At the HSE06 + SOC level, hole-type charge carriers in K2AgNbS4 in Fddd shows a Seebeck coefficient at 300 K (doping 1e+18 per cm³) of 604 μV/K, a Seebeck coefficient at 300 K (doping 1e+19 per cm³) of 407 μV/K, a Seebeck coefficient at 300 K (doping 1e+20 per cm³) of 216 μV/K and a Seebeck coefficient at 300 K (doping 1e+21 per cm³) of 71 μV/K.

According to DFT (r2SCAN), Y2FeIr4B4 in Fmmm has a states at the Fermi level per eV per atom of its element (Y 4d) of 0.22, a states at the Fermi level per eV per atom of its element (Fe 3d) of 0.59, a states at the Fermi level per eV per atom of its element (Ir 5d) of 0.10 and a states at the Fermi level per eV per atom of its element (B 2p) of 0.066.

According to r2SCAN+rVV10, (ClO2F)(ClOF3) in Pnma has a volume of 15 Å³/atom.

According to r2SCAN + SOC, holes in hexagonal RbZnF3 in P63/mmc (remark: The holes are so heavy that they may hop rather than move in bands, which the calculation assumes) has a Seebeck coefficient at 600 K (doping 1e+18 per cm³) of 842 μV/K, a Seebeck coefficient at 600 K (doping 1e+19 per cm³) of 644 μV/K, a Seebeck coefficient at 600 K (doping 1e+20 per cm³) of 445 μV/K and a Seebeck coefficient at 600 K (doping 1e+21 per cm³) of 244 μV/K.

At the r2SCAN+rVV10 level, TiTaTe4 in P2/m shows an elastic constant (C44) of 15.9 GPa, an elastic constant (C55) of 15.9 GPa, an elastic constant (C66) of 36.6 GPa, an elastic constant (C15) of -5.9 GPa, an elastic constant (C25) of 5.8 GPa and an elastic constant (C35) of -0.1 GPa.

At the r2SCAN+rVV10 level, CaYInBr6 in P-31c shows an electron density of states mass of 2.7 m_e, an effective density of conduction states at 300 K of 1.1e+20 per cm³, a distance to the next conduction band of 0.00 eV, a hole mass of 0.80 m_e, a hole density of states mass of 0.76 m_e and an effective density of valence states at 300 K of 1.7e+19 per cm³.

According to HSE06+D3(BJ), 1T-NbTe2 (ε = -2.4% along [11-20], all other strain components zero) has a density of states within about 0.2 eV of the Fermi level of 0.492 states/eV per atom, a mean Fermi velocity of 5.896 10⁵ m/s, an energy relative to the unstrained cell of 6.333 meV/atom and a uniaxial stress, positive in tension of -3.602 GPa.

According to DFT (r2SCAN), V7Al in R-3m (remark: metallic, and in good metals electrons carry most of the heat) has a bulk over shear modulus of 2.38, a longitudinal sound speed of 5.80 km/s, a transverse sound speed of 3.01 km/s, a mean sound speed of 3.37 km/s, a Debye temperature of 420 K and a minimum lattice thermal conductivity of 1.2 W/(m K).

At the hybrid DFT (HSE06) level, Ti3Te4Se2 in P3m1 shows a computed band gap with spin-orbit coupling of 0.00 eV.

According to r2SCAN+rVV10, Cs3Tl2AgBr9 in P-3m1 has a states at Fermi level with spin-orbit coupling of 0.09 per eV per atom.

According to DFT (r2SCAN), 6H-SiC(000-1) with a scandium overlayer has an interface energy of -0.89 J/m².

According to r2SCAN+rVV10, a magnesium(0001)/calcium fluoride (111) (fluorite structure) stack (remark: this method failed a lab check: a work of adhesion's change between two substrates) has a work of separation of 0.27 J/m², a work of adhesion (at most twice the metal's surface energy) of 0.27 J/m² and a contact angle of 126 degrees.

According to r2SCAN + SOC, K2NaInSb2 in Cmce has a valence spin splitting of 0.00 meV, a valence spin splitting coefficient α of 0.00 eV Å, a conduction spin splitting of 0.00 meV and a conduction spin splitting coefficient α of 0.00 eV Å.

According to r2SCAN+rVV10 with HSE06 band edges, zirconium silicate (110) on top of silver gallium telluride (110) has a valence offset (film less substrate) of -4.02 eV and a conduction offset (film less substrate) of 1.41 eV.

According to hybrid DFT (HSE06), Cs4AuCl3 in P4/mmm has a computed least direct gap of 3.28 eV and a computed band gap with spin-orbit coupling of 2.75 eV.

At the DFT (r2SCAN) level, La3Au4 in R-3 shows a formation energy of -0.9 eV/atom.

At the DFT (r2SCAN) level, Y6Ag2In in Immm shows a mean Bader charge (Y) of 1.10 e, a mean Bader charge (Ag) of -2.08 e and a mean Bader charge (In) of -2.47 e.

According to DFT (r2SCAN), Hf5Co2Pt in I4/mcm has a net magnetic moment of 0.0 μB/atom.

According to r2SCAN+U, LiV2O4 in R-3m has an electrons per atom (filled shells, V 3d) of 3.0, a band centre from the Fermi level (filled shells, V 3d) of -3.58 eV, an electrons per atom (filled shells, O 2p) of 5.0 and a band centre from the Fermi level (filled shells, O 2p) of -4.66 eV.

At the DFT (r2SCAN) level, SrPd2Sn in R-3m shows a width of hyperbolic range of 0.53 eV and a mean interband ε2 from 800 to 2500 nm of 4.5.

At the PET-OMAD-S (machine-learned potential) level, Ba2Ca2GaSn in P-1 shows a bulk modulus of 21 GPa.

At the DFT (r2SCAN) level, PbErCuSe3 in Pnma (remark: 4f moments left out) shows a net magnetic moment of 0.0 μB/atom.

At the DFT (r2SCAN) level, Tc3O8 in Cmmm (remark: the magnetic order is undecided) shows a largest atomic moment of 0.47 μB, a magnetisation of 0.00 T, a size of the spin polarisation at Fermi level of 0.00 % and a lead of parallel spins over the best other order of -1 meV per magnetic atom.

At the r2SCAN+rVV10 level, C40H24S2 in P-1 shows an electron density of states mass of 2.2 m_e, an effective density of conduction states at 300 K of 7.9e+19 per cm³, a distance to the next conduction band of 1.71 eV, a hole mass of 1.9 m_e, a hole density of states mass of 5.6 m_e and an effective density of valence states at 300 K of 3.3e+20 per cm³.

At the DFT (r2SCAN) level, Mg4Ni in Ibam shows a reflectance (450 nm) of 75 %, a reflectance (550 nm) of 71 %, a reflectance (633 nm) of 74 % and a reflectance (650 nm) of 74 %.

According to r2SCAN+SOC, ordered Cd0.5Hg0.5S in Pna21 ((001) plane strained biaxially by -1.5%) has a mean electron effective mass of 0.09 m_e.

At the DFT (r2SCAN) level, Li12Ca2La2Te3 in R-3m shows a formation energy of -0.5 eV/atom.

At the DFT (r2SCAN) level, NiAu2Zn in P4mm shows an absorption of a small sphere in water (400 to 700 nm) of 23 μm²/μm³ and an absorption of a small sphere in water (700 to 1350 nm) of 4.5 μm²/μm³.

At the r2SCAN+U level, BeCr2O4 in Pnma shows a bulk modulus of 222 GPa.

According to rVV10, In3Ga3SeS2Te3 in P1 has a lattice constant a of 6.699 Å, a lattice constant b of 6.760 Å, a lattice constant c of 8.367 Å, a density of 5.133 g/cm³ and a mean distance to the nearest neighbour of 2.558 Å.

At the r2SCAN+rVV10 level, BC18OF15 in P-1 shows a bulk modulus of 13 GPa.

At the r2SCAN+rVV10 level, Rb2ScNpTe4 in P2/m shows a nearest neighbours (Sc–Te) of 2.99 Å, a nearest neighbours (Np–Te) of 3.14 Å and a nearest neighbours (Rb–Te) of 3.55 Å.